Computed values

Within r²SCAN, Am2CeN3 [Immm, #71] is found to have a real part of the dielectric function at 633 nm of 5.0 and an imaginary part of the dielectric constant at a wavelength of 633 nm of 4.8.

Within r²SCAN, KCo2Se2 [I4/mmm] is found to have a theoretical smallest direct gap of 0.47 eV.

BaBiSe3 [Imma] was studied in PBEsol, where its formation energy equals -0.9 eV per atom.

AlMg2LiTe4 [I-42m, #121] was studied in r2SCAN+rVV10, where its formation energy equals -0.9 eV per atom.

Within r2SCAN+rVV10, defect chalcopyrite Al2HgTe4 is found to have an energy above the hull (EAH) of 0.0 meV/atom, an E_coh of 3.06 eV per atom, a D_calc of 5.65 g/cc and a ΔEf with SOC of -0.453 eV per atom. In the lab, it shows a density of 5.81 g/cm³ (defect chalcopyrite, structure assignment marked uncertain).

A Sn-on-Si substitution in HfGe2Si3N8 [R-3m, #166] (1 of 6 replaced) was studied in HSE06, where its theoretical widest DOS gap near the Fermi level EF equals 2.335 eV and its theoretical gap between the highest occupied and lowest unoccupied levels equals 2.335 eV.

C12H8N2NaO8P [P-1, #2] was studied in r2SCAN+rVV10, where its mean Bader effective charge QB of Na equals 0.90 e, its mean Bader effective charge QB of C equals 0.14 e, its mean Bader effective charge QB of P equals 3.82 e, its mean Bader effective charge QB of O equals -0.99 e, its mean Bader effective charge QB of N equals 0.32 e and its mean Bader effective charge QB of H equals 0.12 e.

Rh5Ni5Cr2 [C2/m, #12] was studied in r²SCAN, where its Cr 3d partial density of states at the Fermi level per eV per Cr atom equals 0.83, its Ni 3d partial density of states at the Fermi level per eV per Ni atom equals 1.01 and its Rh 4d partial density of states at the Fermi level per eV per Rh atom equals 0.88.

Within r²SCAN, WTiO4 [P2_1/m, #11] is found to have a D_calc of 7.34 g/cc, an energy relative to competing phases of 135 meV/atom, an E_coh of 6.58 eV per atom and an electronic DOS g(EF) of 0.13 per eV per atom.

SnPTe3 [Pc, #7] was studied in r2SCAN+rVV10, where its Bader volume averaged over Sn sites equals 26.8 Å^3, its Bader volume averaged over P sites equals 19.0 Å^3 and its Bader volume averaged over Te sites equals 37.1 Å^3.

Ga7Pt3 [Im-3m, #229] was studied in r²SCAN, where its single-crystal elastic constant C11 equals 218 GPa, its single-crystal elastic constant C12 equals 84.0 GPa and its single-crystal elastic constant C44 equals 48.8 GPa.

SnZnHfMg [Pmmm, #47] was studied in r²SCAN, where its Vzz at the Mg nucleus equals 1.59 ×10²¹ V/m², its magnesium electric field gradient (EFG) asymmetry parameter equals 0.54, its modulus of the magnesium nuclear quadrupole coupling e²Qq/h equals 7.65 MHz, its highest Mg NQR frequency equals 2.18 MHz, its Vzz at the Hf nucleus equals -4.71 ×10²¹ V/m² and its hafnium electric field gradient (EFG) asymmetry parameter equals 0.84.

RaSi4O9 [P-6c2] was studied in r²SCAN, where its electron DOS mass mde equals 0.50 mₑ, its effective density of states at the conduction band edge at 300 K equals 8.8e+18 per cm³, its energy separation to the next conduction band equals 1.16 eV, its effective mass of a hole (m*h) equals 2.6 mₑ, its valence band DOS mass equals 7.0 mₑ and its NV (300 K) equals 4.6e+20 per cm³.

trirutile MoCr2O6 (temp. 300 K) was studied in r2SCAN+U, where its 100 × F_cubic/F_harmonic at classical thermal displacements equals 14, its percentage of the inverse lifetime of heat-carrying phonons due to four-phonon collisions equals 3 and its coherence contribution to lattice thermal conductivity in percent equals 2.

Cmcm FeAl6(111) grown on I4_1/amd tantalum borate (110) was studied in r2SCAN+rVV10 (remark: this method failed a lab check: work of separation), where its work of separation equals 1.29 J/m2.

Within r²SCAN, Fe2V4N [Fd-3m, #227] is found to have a magnetic polarization J of 0.62 T and an electron spin polarisation at εF of 37 %.

Ni2Ge [Pnma, #62] was studied in r²SCAN, where its 1D u_rms(Ni) at 298 K equals 0.086 Å and its 1D u_rms(Ge) at 298 K equals 0.081 Å.

C12H11ClO [Cc] was studied in r2SCAN+rVV10, where its K0 equals 13 GPa.

Nb2GaF11 [Ibam, #72] was studied in r²SCAN, where its hole eff. mass (c direction) equals 1.6 mₑ, its b-axis hole mass mh,b equals 4.3 mₑ and its hole effective mass along a equals 7.0 mₑ.

Within r²SCAN, NbCuF6 [Fm-3m, #225] is found to have a bulk-to-shear modulus ratio of 6.35, a P-wave velocity VP of 4.27 km/s, a speed of sound (transverse waves) of 1.54 km/s, a Debye velocity of 1.75 km/s, a θ_Debye of 204 K and a minimum lattice thermal conductivity of 0.62 W/m·K.

Within r2SCAN+U, TiW3(PO4)6 [P1] is found to have a K0 of 52 GPa.

In4Te3 [Pnnm, #58] was studied in r2SCAN+rVV10, where its mean Bader effective charge QB of In equals 0.53 e and its mean Bader effective charge QB of Te equals -0.71 e.

Within r2SCAN+rVV10, AuIr2La6Te3 [C2/m, #12] is found to have a ρλ along the worst axis of 33.6 ×10⁻¹⁶ Ω m².

Within r2SCAN+rVV10, YbRbS2 [R-3m, #166] is found to have an optical absorption per unit volume of a small spherical particle in water between 400 and 700 nm of 2.7 μm²/μm³ and an optical absorption per unit volume of a small spherical particle in water between 700 and 1350 nm of 3.7 μm²/μm³.